We ran DFT-PBEsol on Mo₃Ag (Pm3̄m) and found that its formation energy is 0.38 eV/atom. We ran DFT-PBE on TaW₂BP₂ (Amm2) and found that its formation energy is -0.53 eV/atom.